Simulation summary

P6/mmm AlB2(10-11) on F-43m InP(110) was studied in r2SCAN+rVV10 with HSE06 band edges (remark: this method failed a lab check: a barrier's change between two metals on one substrate), where its electron barrier height equals 0.327 eV and its hole barrier height equals 1.06 eV.
Within DFT-r2SCAN, orthorhombic Au2MnGe (space group Pmma) is found to have a plasma frequency ω_p of 4.51 eV, a root mean square (RMS) electron velocity on the Fermi surface of 6.28 ×10⁵ m/s, a resistivity–mean free path product (ρλ) of 16.5 ×10⁻¹⁶ Ω m², a minimum plasma energy ħω_p of 3.53 eV, a maximum plasma frequency of 5.34 eV and a best-axis ρλ of 12.7 ×10⁻¹⁶ Ω m².
orthorhombic Ba2ZnN (space group Pnma) was studied in r2SCAN+rVV10, where its absorption cross section per unit volume of a small sphere in water from 400 to 700 nm equals 21 μm²/μm³ and its absorption cross section per unit volume of a small sphere in water from 700 to 1350 nm equals 13 μm²/μm³.
Within DFT-r2SCAN, tetragonal MnNi2Pt (space group I-4m2) is found to have a plasma frequency ω_p of 4.24 eV, a root mean square (RMS) electron velocity on the Fermi surface of 2.73 ×10⁵ m/s, a resistivity–mean free path product (ρλ) of 8.90 ×10⁻¹⁶ Ω m², a minimum plasma energy ħω_p of 3.45 eV, a maximum plasma frequency of 4.59 eV and a best-axis ρλ of 7.72 ×10⁻¹⁶ Ω m².
orthorhombic Li4Ca(BO3)2 (space group Pnnm) was studied in G₀W₀@r2SCAN, before the exciton, where its calculated E_g (G0W0, no excitonic correction) equals 8.21 eV.
SnSe(100) [Pnma] with an orthorhombic Ag3Sn(001) overlayer was studied in r2SCAN+rVV10, where its shortest nearest-neighbor distance across the interface equals 2.86 Å and its interface dipole equals 0.33 eV.
tetragonal Li2VF6 (space group P4_2/mnm) was studied in r2SCAN+U and HSE06, where its ε_inf equals 2.35, its ionic contribution to the dielectric constant equals 5.73, its refractive index equals 1.53, its birefringence Δn equals 0.015, its electronic zero-frequency reflectivity R(0) equals 0.044 and its electronic polarizability volume equals 6.90 Å³ per formula unit.
hexagonal LaZn3As3 (space group P6_3/m) was studied in DFT-HSE06, where its calculated band gap equals 0.9 eV.